DFT-HSE06 gives SrLa5F17 in Cm a calculated Eg^dir of 8.88 eV and a calculated band gap with SOC of 8.80 eV.
DFT-HSE06 gives Cd2Pt3O8 in R-3m a calculated Eg^dir of 3.36 eV, a calculated band gap with SOC of 3.36 eV and a calculated minimum direct band gap with spin-orbit coupling of 3.40 eV.
DFT-HSE06 gives C8H12N6NiO6 in P21/c a calculated Eg^dir of 5.22 eV.
r2SCAN+U gives Li4CoRuO6 in C2 a calculated Eg^dir of 1.58 eV.
DFT-HSE06 gives BaAl2Te4 in P4/nbm a calculated Eg^dir of 2.26 eV, a calculated band gap with SOC of 2.00 eV and a calculated minimum direct band gap with spin-orbit coupling of 2.00 eV.
DFT-HSE06 predicts that C4H6MnO5 in Pna21 has a calculated Eg^dir of 4.93 eV.
DFT-r2SCAN gives ScOsO4 in P21/c a calculated Eg^dir of 0.96 eV and a calculated band gap with SOC of 0.67 eV.
DFT-HSE06 gives CaCd3F8 in Pm-3m a calculated Eg^dir of 5.86 eV and a calculated band gap with SOC of 5.77 eV.